DFT results

Within r2SCAN + SOC, Ba2TiSe2S2 (I4/mmm, #139) (remark: The undoped crystal's own electrons and holes change the coefficient by 10 μV/K or more up to 10²⁰ per cm³ at 300 K, up to 10²⁰ at 600 K and up to 10²¹ at 900 K, and the second set's often at heavier doping and lower temperature too. Those values, of which some even have their sign reversed, hang on the overlap, and on giving electrons and holes the same relaxation time. r2SCAN can close a real gap. HSE06 gives these bands a gap of 0.36 eV) is found to have a undoped Seebeck coefficient with scattering by density of states (300 K) of -100 μV/K, a undoped Seebeck coefficient with scattering by density of states (600 K) of -104 μV/K and a undoped Seebeck coefficient with scattering by density of states (900 K) of -98 μV/K.
Y2CoIr4P3 (P-4m2, #115) was studied in r2SCAN, where its net moment equals 0.0 μB/atom.
Within r2SCAN + SOC, n-type conduction in zinc tin phosphide (P-4m2, #115) (remark: The undoped crystal's own electrons and holes change the coefficient by 10 μV/K or more up to 10¹⁸ per cm³ at 900 K, and the second set's often at heavier doping and lower temperature too. Those values hang on the gap, and on giving electrons and holes the same relaxation time. r2SCAN usually makes a gap too narrow. HSE06 gives these bands a gap of 1.27 eV) is found to have a Seebeck coefficient at 300 K (doping 1e+18 per cm³) of -349 μV/K, a Seebeck coefficient at 300 K (doping 1e+19 per cm³) of -169 μV/K and a Seebeck coefficient at 300 K (doping 1e+20 per cm³) of -55 μV/K.
Within PBEsol+SOC, NiIr3Co4 (C222) is found to have a density of states within about 0.2 eV of the Fermi level of 1.396 states/eV per atom, a largest spin moment on one atom of 1.365 μB and a largest orbital moment on one atom, in size of 0.095 μB.